Computed values

TlCoS4 (P-1); r2SCAN+rVV10; NN S–S separation 2.05 Å; minimum cobalt–sulfur bond distance d$_{min}$ 2.21 Å; minimum thallium–sulfur bond distance d$_{min}$ 3.01 Å
Ru$_{5}$AlSi$_{4}$ (P4/mmm), ruthenium-99 Mössbauer spectra; r2SCAN; average isomer shift relative to Ru metal -0.43 mm/s
β-Ga2O3 (C2/m), Li on Ga's site next to Zr on Ga's site; PBE0; (+2/+1) level relative to the valence band maximum 1.05 eV; (+1/0) level relative to the valence band maximum 1.18 eV; (0/-1) level relative to the valence band maximum 1.57 eV
Bi$_{2}$SeS$_{2}$ (R-3m); HSE06; net magnetization 0.00 μ_B/atom
Sc$_{3}$WO$_{7}$ (C222$_{1}$), (011)-oriented surface, terminated by 2.5 O (out of 3 O), with 2 O beneath, from the bulk band edges; r2SCAN+U; valence band maximum below the vacuum level 5.44 eV
Cu2HgSnTe2Se2 (No. 5), dysprosium at the mercury position; HSE06 (remark: 4f levels left out); (+1/0) level relative to the valence band maximum 0.37 eV; (+1/0) level's depth below the conduction band minimum 0.00 eV
NaCl-type SnTe; PET-MAD, harmonic, on a structure that the potential relaxed and DFT didn't (remark: too near zero to be told from an imaginary frequency); transverse optical phonon frequency at the Γ point 7.10 cm^-1; vs lab value: zone-centre TO phonon 25.8 cm⁻¹ (rock salt, 4 K)
Sc$_{2}$Pt$_{3}$Zn$_{2}$ (C2/m); r2SCAN; mean atomic volume 16.8 Å^3/atom
ScTiAs$_{2}$ (R-3m); r2SCAN; average interband ε₂ between 800 and 2500 nm 16
BaLaRuIn$_{2}$ (P4/mmm); r2SCAN; Ba 5d PDOS at E$_{F}$ (states/eV/Ba atom) 1.07; La 5d PDOS at E$_{F}$ (states/eV/La atom) 0.26; La 4f PDOS at E$_{F}$ (states/eV/La atom) 0.14; Ru 4d PDOS at E$_{F}$ (states/eV/Ru atom) 0.92; In 5s PDOS at E$_{F}$ (states/eV/In atom) 0.025; In 5p PDOS at E$_{F}$ (states/eV/In atom) 0.52
Y$_{4}$PdAl$_{3}$ (P4/mmm); r2SCAN; free-carrier plasma energy without interband screening 3.19 eV; smallest principal Drude plasma energy ħω_p 2.30 eV; lowest-energy plasmon 13.00 eV; −Re(ε)/Im(ε) at a wavelength of 633 nm 0.11; solar absorptance at zero transmittance 42 %; luminous transmittance of a 10 nm thick film 21 %
Rb$_{2}$Ag$_{2}$GeS$_{4}$ (C2/c); r2SCAN+rVV10; modulus of rigidity (G) 11.4 GPa; elastic modulus 29.5 GPa; Poisson's ratio ν 0.30; ρ 4.22 g/cc; bulk modulus 24.0 GPa; universal anisotropy factor A$_{U}$ 0.09; vs lab value: Rb2Ag2GeS4 (monoclinic): density 4.159 g/cm³ (X-ray density)
Ba$_{2}$LuPO$_{6}$ (Fm-3m); LDA; mean atomic volume 12.1 Å^3/atom
BiAlTeO6 (P312); r2SCAN; vibrational Helmholtz energy A$_{vib}$ at 50 K 73 meV/atom; vibrational Helmholtz energy A$_{vib}$ at 100 K 72 meV/atom; vibrational Helmholtz energy A$_{vib}$ at 200 K 63 meV/atom; vibrational Helmholtz energy A$_{vib}$ at 298 K 48 meV/atom; vibrational Helmholtz energy A$_{vib}$ at 600 K -33 meV/atom; vibrational Helmholtz energy A$_{vib}$ at 1000 K -195 meV/atom
rhombohedral B$_{13}$C$_{2}$, at 600 K; r2SCAN (remark: metallic, and in good metals electrons carry most of the heat; by r2SCAN, their part is 16 W/(m K) at 300 K; the lattice part leaves out scattering by electrons, so may be too high); a-axis lattice thermal conductivity 40 W m⁻¹ K⁻¹; lattice thermal conductivity κ$_{l}$ in the b direction 40 W m⁻¹ K⁻¹; lattice thermal conductivity along [001] 36 W m⁻¹ K⁻¹
Hf$_{3}$Se$_{5}$Te (R3); N12; calculated minimum direct energy gap 1.029 eV
CsAu$_{3}$SnSi$_{2}$Te$_{6}$ (P3), (10-10)-oriented surface; r2SCAN+rVV10; surface energy per unit area 0.22 J m⁻²
CaY$_{2}$In$_{9}$ (P4/mmm), Ag incorporated on the In sublattice (site 1 of 4), 1 in 18; MACE-MPA-0 (machine-learned potential); substitution energy 0.19 eV
Ca2Zr7O16 (R-3), electrons; r2SCAN + spin-orbit coupling; S (600 K, doping 1e+18 cm⁻³) -766 μV K⁻¹; S (600 K, doping 1e+19 cm⁻³) -568 μV K⁻¹; S (600 K, doping 1e+20 cm⁻³) -369 μV K⁻¹; S (600 K, doping 1e+21 cm⁻³) -166 μV K⁻¹
wurtzite GaN, complex formed by As incorporated on the N sublattice and Cd incorporated on the Ga sublattice; HSE06 (remark: As_N–Cd_Ga(+3) can rearrange into a lower defect; As_N–Cd_Ga can rearrange into a lower defect); μ$_{spin}$(q = +3) 0 μ_B
Sr$_{2}$Pd$_{2}$Sb (C2/c), (100)-oriented surface; r2SCAN+rVV10; workfunction 2.48 eV
CaAu$_{2}$Ga$_{6}$ (P4/mmm); r2SCAN; reflection dip wavelength λ$_{dip}$ 410 nm; dip reflectivity R$_{dip}$ 78 %
Sc$_{5}$Pd$_{4}$Si$_{6}$ (Immm); r2SCAN; a-axis CTE at 300 K 10.4 ppm/K; b-axis CTE at 300 K 7.7 ppm/K; axial thermal expansivity α$_{c}$ at 300 K 12.7 ppm/K
Ba$_{2}$PtGaAl$_{2}$ (P4mm); r2SCAN; N(E$_{F}$) with SOC 0.42 per eV per atom